Q: What does rVV10 give for triclinic C$_{8}$H$_{7}$BrO$_{2}$ (P$\bar{1}$) (remark: doubtful: the cell isn't fully relaxed)?
A: The CBM effective mass is 6.04 mₑ.

Q: What does r²SCAN+rVV10 give for tetragonal Sr$_{6}$N$_{2}$Te$_{3}$ (I4/mmm)?
A: The CBM effective mass is 0.90 mₑ.

Q: What does DFT-r2SCAN give for trigonal Ra$_{3}$Rh$_{2}$H$_{12}$ (P$\bar{3}$m1)?
A: The CBM effective mass is 1.10 mₑ.

Task: estimate the DFT-r2SCAN result for orthorhombic IrF$_{4}$ (P2$_{1}$2$_{1}$2$_{1}$).
Answer: CBM effective mass 7.20 mₑ

Task: estimate the r²SCAN+U result for monoclinic KFeTi$_{2}$O$_{6}$ (C2/c).
Answer: CBM effective mass 4.80 mₑ

Q: What does r²SCAN+rVV10 give for ThNBr (P4/nmm)?
A: The CBM effective mass is 0.69 mₑ.

Q: What does r²SCAN+rVV10 give for rhombohedral Ba$_{10}$N$_{5}$Cl$_{4}$F (R$\bar{3}$m)?
A: The CBM effective mass is 0.86 mₑ.

Q: What does r²SCAN+rVV10 give for rhombohedral TlTmTe$_{2}$ (R$\bar{3}$m)?
A: The CBM effective mass is 0.51 mₑ.

Q: What does DFT-r2SCAN give for orthorhombic ScNbO$_{4}$ (Cmmm) (+1.6% uniaxial strain along [100], other dimensions held)?
A: The CBM effective mass is 0.85 mₑ.

Q: What does r²SCAN+rVV10 give for orthorhombic Cs$_{2}$ZnSe$_{2}$ (Ibam)?
A: The CBM effective mass is 0.26 mₑ.

Task: estimate the r²SCAN+rVV10 result for monoclinic CsAcTiS$_{4}$ (P2$_{1}$/m).
Answer: CBM effective mass 2.50 mₑ

Q: What does DFT-PBEsol give for monoclinic Sc$_{2}$Bi$_{4}$O$_{9}$ (C2/m)?
A: The CBM effective mass is 1.46 mₑ.